TaN (100)/GaS monolayer junction / r²SCAN+rVV10 with HSE06 band edges (remark: the sheet didn't stay whole; this method failed a lab check: a barrier's change between two contacts, against spectra) / n-type Schottky barrier height: 0.717 eV / p-type Schottky barrier height: 2.557 eV
ScCrTeO6 [P-31c] / r²SCAN+U / cell volume per atom: 11.2 A^3/atom
LaNiCuAl [R3m] / r2SCAN (remark: metallic, and in good metals electrons carry most of the heat) / B/G: 2.47 / longitudinal wave velocity: 4.53 km/s / shear wave velocity: 2.32 km/s / mean sound speed: 2.60 km/s / Debye characteristic temperature: 289 K / amorphous limit of the lattice thermal conductivity: 0.71 W m⁻¹ K⁻¹
MgNbRu2 [P4/mmm] / r2SCAN / R at λ = 450 nm: 62 % / R at λ = 550 nm: 59 % / R at λ = 633 nm: 54 % / R at λ = 650 nm: 53 %
LiPb2SbTe4 [P2/m] / r²SCAN+rVV10 shifted to the HSE06 gap / theoretical E_onset − Eg: 0.28 eV / direct absorption edge (α = 10 μm⁻¹): 0.94 eV / direct absorption coefficient at 589 nm: 100 per μm / maximum theoretical PV efficiency for a 0.5-micrometer-thick absorber (direct absorption only): 1.3 %
Zr4GaC2S [P-6m2] / r2SCAN / average QTAIM charge of Zr: 1.73 e / average QTAIM charge of Ga: -1.10 e / average QTAIM charge of C: -2.21 e / average QTAIM charge of S: -1.40 e
Ba2OsInO6 [Fm-3m], sodium replacing barium, 1 in 6 / r2SCAN (remark: not the ground state) / lattice parameter a: 8.194 Å / average of the 12 shortest interatomic distances from the doping site: 2.913 Å / ΔV_atom/V_atom: -1.558 %
Na2ZnSe2 [Ibam] / r2SCAN / Zn quadrupolar coupling magnitude: 1.76 MHz / Zn NQR frequency ν_NQR (highest line): 0.468 MHz / principal EFG component Vzz at the Se site: -13.9 ×10²¹ V/m² / η of the EFG at Se: 0.28
Mn2CrGeS6 [R3], +3% uniaxial strain along [0001] / SOGGA11 / magnetic moment: 0.60 μB per atom
BeTe [F-43m] / HSEsol / theoretical smallest direct gap: 4.45 eV [lab value: smallest direct gap 4.2 eV]
Fe2Pd9Ag [P4/mmm] / r2SCAN / magnetic polarization J: 0.63 T / spin polarization of the density of states at the Fermi level: -52 %
Mn2SnSe4 [I-42m] / PBEsol / me*: 0.69 m_0